Computed values

crystal & space group & case & theory & remark & result \\
\hline
trigonal Ca$_{10}$P$_{6}$O$_{24}$Se & P-3, trigonal & - & DFT-r2SCAN & - & inverse volume compressibility 87.5 GPa \\
trigonal SiO$_{2}$(10-10) on top of SnO$_{2}$(100) & - & - & r²SCAN+rVV10 & - & d$_{min}$ (film–substrate) 1.66 Å \\
monoclinic BaPdS$_{2}$O$_{8}$ & C2/m, monoclinic & - & DFT-r2SCAN & - & shortest S–O bond length 1.45 Å; shortest Pd–O bond length 2.02 Å; shortest Ba–O bond length 2.72 Å \\
Sc2SeS & P63/mmc & - & DFT-r2SCAN & - & shear modulus 58.4 GPa; Young's modulus 146 GPa; Poisson coefficient 0.25; calculated density 4.41 g/cm³; inverse volume compressibility 98.5 GPa; universal anisotropy 0.43 \\
tetragonal GaCo$_{5}$Mg$_{2}$B$_{2}$ & P4/mbm, tetragonal & - & DFT-r2SCAN & - & mean Mg Bader volume 4.9 Å^3; mean Co Bader volume 13.3 Å^3; mean Ga Bader volume 12.8 Å^3; mean B Bader volume 8.2 Å^3 \\
monoclinic Ni$_{5}$Co$_{3}$Sc$_{2}$ & C2/m, monoclinic & - & DFT-r2SCAN & - & magnetic moment per atom 0.60 Bohr magnetons per atom \\
orthorhombic In$_{2}$FeTeO$_{8}$ & Cmmm, orthorhombic & - & r²SCAN+U & may be too low, without LO-TO splitting & highest phonon frequency ω$_{max}$ 789 cm^-1 \\
rhombohedral MoSc$_{12}$C$_{7}$ & R-3, rhombohedral & - & DFT-r2SCAN & - & principal component of the electric field gradient at the molybdenum site -2.90 ×10²¹ V/m²; molybdenum electric field gradient (EFG) asymmetry parameter 0.00; magnitude of the Mo quadrupole coupling constant 1.54 MHz; highest zero-field quadrupole resonance frequency of the Mo nuclei 0.462 MHz \\
tetragonal In$_{3}$PAsSb & P-4m2, tetragonal & v$_\text{In}^{0}$ (next to 2 As and 2 P), 24-atom supercell, elemental reference states & DFT (LDA) & doubtful: it includes the strain energy of another functional's geometry & energy of formation 3.86 eV \\
cubic Bi$_{3}$Ca$_{4}$ & I-43d, cubic & - & r²SCAN+rVV10 & - & Ca 3d projected DOS at the Fermi level (states/eV per Ca atom) 0.32; Bi 6s projected DOS at the Fermi level (states/eV per Bi atom) 0.005; Bi 6p projected DOS at the Fermi level (states/eV per Bi atom) 1.18 \\
Na3Ni2OsO6 & C2/m & - & r²SCAN+U & - & principal component of the electric field gradient at the nickel site 0.42 ×10²¹ V/m²; magnitude of the Ni quadrupole coupling constant 1.65 MHz; highest zero-field quadrupole resonance frequency of the Ni nuclei 0.826 MHz \\
La2Ni2Ga & Cmmm & - & DFT-r2SCAN & - & magnitude of the Ni quadrupole coupling constant 23.8 MHz; highest zero-field quadrupole resonance frequency of the Ni nuclei 12.4 MHz; principal component of the electric field gradient at the gallium site -5.33 ×10²¹ V/m²; gallium electric field gradient (EFG) asymmetry parameter 0.21; magnitude of the Ga quadrupole coupling constant 22.0 MHz; highest zero-field quadrupole resonance frequency of the Ga nuclei 11.1 MHz \\
ScGe on SiGe(110) & - & - & r²SCAN with HSE06 band edges & - & Schottky barrier Φ$_{n}$ 0.648 eV; Schottky barrier Φ$_{p}$ 0.386 eV \\
t-Na$_{3}$SbS$_{4}$ & - & - & DFT-HSE06 & - & calculated E$_{g}$ 3.17 eV \\
tetragonal Ga$_{7}$PdY$_{2}$ & P4mm, tetragonal & - & DFT-r2SCAN & - & N(E$_{F}$) 0.22 per eV per atom \\
orthorhombic SnCdBa$_{2}$O$_{5}$ & Ima2, orthorhombic & - & DFT-r2SCAN & - & B$_{0}$ 96 GPa \\
half-Heusler SnInLi & - & electrons & r²SCAN + spin-orbit coupling & The undoped crystal's own electrons and holes change the coefficient by 10 μV/K or more up to 10²⁰ per cm³ at 300 K, up to 10²⁰ at 600 K and up to 10²⁰ at 900 K, and the second set's often at heavier doping and lower temperature too. Those values hang on the overlap, and on giving electrons and holes the same relaxation time. r2SCAN can close a real gap. HSE06 gives these bands no gap & maximum PF/τ at 300 K 14 ×10¹⁰ W/(m K² s); maximum PF/τ at 600 K 54 ×10¹⁰ W/(m K² s); maximum PF/τ at 900 K 110 ×10¹⁰ W/(m K² s) \\
CdS/In0.25Al0.75As on InP(110) & - & - & HSE06 + spin-orbit coupling & this method failed a lab check: barrier for electrons & CBO (In$_{0.25}$Al$_{0.75}$As − CdS) 0.848 eV \\
Ag5Cu3(PO4)4 & C2/c & - & r²SCAN+U & - & atomic volume 12.3 Å3/atom \\
double perovskite TaInSr$_{2}$O$_{6}$ & - & Ti$_\text{Ta}$ & r²SCAN with HSE06 band edges & further charges may be stable & zero-phonon line for electron capture in charge state 0 4.66 eV; E$_{rel}$ (e⁻ capture at q = 0) 1.03 eV; average phonon energy for electron capture in charge state 0 54 meV; lower bound on the Huang–Rhys factor S for electron capture in charge state 0 19.2; classical barrier for nonradiative electron capture in the 0 charge state 3.18 eV; luminescence peak if a centre of charge 0 captures an electron radiatively 3.63 eV \\
tetragonal ZnMg$_{2}$SeTe$_{2}$ & I-4m2, tetragonal & - & DFT-r2SCAN & - & lowest optical phonon frequency at Γ (imaginary shown as negative) 54.13 cm^-1 \\
tetragonal Zn$_{2}$GeSiAs$_{4}$ & I-42m, tetragonal & at 300 kelvin & DFT-r2SCAN & - & median MFP of heat-carrying phonons 240 nm; v$_{median}$ of heat-carrying phonons 2.6 km s⁻¹; thermal-conductivity-weighted median phonon lifetime 85 ps \\
monoclinic VCaSrO$_{3}$ & P2/c, monoclinic & SL with (m, n) = (2, 2) & HSE12s & not the ground state & magnetic moment per atom 0.50 Bohr magnetons per atom \\
tetragonal AuCuV & P4/nmm, tetragonal & - & r²SCAN + spin-orbit coupling & - & V orbital magnetic moment (spin quantization axis along [110]) -0.016 μB \\